DFT results

crystal, space group, theory, relative increase in electrical resistivity with temperature at 300 K [% per K], electrical resistivity at 77 K [μΩ·cm], 300 K resistivity of a 8 nm line along the most conductive of the three axes [μΩ·cm], 300 K current-weighted mean free path of conduction electrons [nm], Drude lifetime τD at T = 300 K [fs], κel at 300 K from the Wiedemann–Franz relation [W m-1 K-1]
ZrMoSi, Pnma, r2SCAN, 0.39, 4.5, 54, 5.9, 14, 18